DFT results

Calculations on a (110) slab of CoPtNi3Al3 (#99) (film thickness 8.0 Å) with DFT (r2SCAN) yield a surface energy per unit area of 1.98 J m-2.
Calculations on the (111) surface of fluorite-type PtSn2 (Fm-3m) (ending in Sn over Pt) with DFT (r2SCAN) yield an azimuthally averaged tensile surface stress of 2.0 N/m.
Calculations on Ca2PtIrO6 (#12) with DFT (r2SCAN) yield a ΘCW of -66 K.
With DFT (r2SCAN), we obtain for Li2CeP2 (#164) (for T = 300 K) a κL,a of 11 W/m·K, a LTC along the b-axis of 11 W/m·K and a lattice thermal conductivity along the c axis of 6.8 W/m·K.
With DFT (r2SCAN), we obtain for K3B6O10Br (#160) a shear modulus of 37.2 GPa, a modulus of elasticity of 91.9 GPa, a Poisson's ratio (μ) of 0.24, a volumetric mass density of 2.68 g cm⁻³, a bulk modulus B of 55.0 GPa and a Ranganathan–Ostoja-Starzewski anisotropy index of 1.7.
Calculations on a (10-11) slab of cadmium stannate (Cd2SnO4) (#148) with DFT (r2SCAN) yield a surface energy per unit area of 0.78 J m-2.
Calculations on FeRhGe2 (Pmc21) with DFT (r2SCAN) yield an average volume per atom of 14.8 A^3/atom.
Calculations on a tellurium vacancy defect (VTe) in CuGaTeSe (#9) (in the growth regime where the defect forms most readily) with r2SCAN+rVV10 with HSE06 band edges (remark: further charges may be stable) yield a defect formation energy ΔHD,q (q = -4, EF = EV) of 7.40 eV.
Calculations on a-Sb0.48Te0.52 with r2SCAN+rVV10 (remark: a learned potential made the glass) yield a gravimetric density of 5.862 g cm⁻³, a modulus of elasticity of 21.209 GPa, a mean number of nearest neighbours of 2.748, an average bond length of 2.902 Å and a ΔE_form of 0.025 eV/atom.
With DFT (r2SCAN), we obtain for Ba2RhIrGa6 (#12) an elastic tensor component C44 of 69.5 GPa, an elastic tensor component C55 of 54.2 GPa, an elastic tensor component C66 of 58.1 GPa, an elastic tensor component C15 of 23.3 GPa, an elastic tensor component C25 of -27.3 GPa and an elastic tensor component C35 of 2.7 GPa.
With DFT (r2SCAN), we obtain for MgTi4S8 (#12) a density of states at the Fermi level of 0.48 per eV per atom.
Calculations on monoclinic indium germanate (-2.4% (100) biaxial strain) with DFT-LDA yield an energy relative to the unstrained structure of 7.740 meV atom⁻¹ and an avg. in-plane stress (+ = tension) of -3.871 GPa.
With DFT (PBEsol), we obtain for Mn3IrN (#221) (remark: not the ground state; doubtful) a volumetric mass density of 12.01 g cm⁻³, an average nearest-neighbour interatomic distance of 2.012 Å, a length of lattice vector a of 3.715 Å and an average distance from the Mn site to its 2 nearest neighbors of 1.858 Å. In the lab, it shows a = 3.913 Å (cubic antiperovskite).
Calculations on ScHf4N5 (#166) with DFT (r2SCAN) yield a real part of the dielectric function at 633 nm of -13 and an imaginary dielectric function ε2(633 nm) of 1.4.
Calculations on MgZrRhZn (#216) with DFT (r2SCAN) yield a dNN(Mg–Rh) of 2.80 Å, a dNN(Mg–Zn) of 2.80 Å and a dNN(Zr–Rh) of 2.80 Å.
Calculations on CsGeSbBr6 (P312) with r2SCAN+rVV10 yield an E above hull of 67 meV atom⁻¹, a cohesion energy of 2.76 eV/atom, a volumetric mass density of 3.73 g cm⁻³ and an energy of formation including the spin-orbit interaction of -0.912 eV/atom.
With r2SCAN+rVV10, we obtain for Ag(BF4)2 (#12) a n(Ag 4d) per atom summed over filled states of 9.3, a VBM-referenced center of mass of the occupied Ag 4d partial DOS of -1.77 eV, a n(B 2p) per atom summed over filled states of 0.8, a VBM-referenced center of mass of the occupied B 2p partial DOS of -5.02 eV, a n(F 2p) per atom summed over filled states of 5.5 and a VBM-referenced center of mass of the occupied F 2p partial DOS of -2.79 eV.
Calculations on the (210) surface of MgZn2BeO4 (Pmn21) with DFT (r2SCAN) yield a surface energy per unit area of 1.23 J m-2.
With DFT (r2SCAN), we obtain for PtGa (#194) a bulk elastic modulus of 151 GPa.
With HSE06+D3(BJ), we obtain for a neutral vanadium antisite on the tantalum site (site 1 of 2) in Ta2WVS8 (#156) (36-atom simulation cell) a total spin magnetic moment of the cell of 8.017 Bohr magnetons and a largest single-site spin moment (m_max) of 1.718 Bohr magnetons.
With MACE-MPA-0 (machine-learned potential), we obtain for MoRu2Zn (#225) (remark: without LO-TO splitting) an ω_max(Γ) of 209 cm-1.
With DFT (r2SCAN), we obtain for Cu3Ag (#51) a density of states at the Fermi level of 0.27 per eV per atom.
Calculations on a neutral native tin interstitial (Sn_i) in ZrTiSnS6 (#156) (36-atom cell, chemical potentials of the pure elements) with rVV10 (remark: doubtful) yield a defect formation enthalpy ΔHf of 0.78 eV.
With r2SCAN+rVV10, we obtain for CsLuAgTe3 (#63) a lutetium 4f band centre (filled states only, Fermi level at zero) of -4.65 eV, a n(Te 5s) per atom summed over filled states of 1.8, a tellurium 5s band centre (filled states only, Fermi level at zero) of -10.42 eV, a n(Te 5p) per atom summed over filled states of 4.6 and a tellurium 5p band centre (filled states only, Fermi level at zero) of -1.71 eV.